- AlZnCuAgSe4 [I-4, tetragonal]: r2SCAN+rVV10 heat of formation -0.56 eV/atom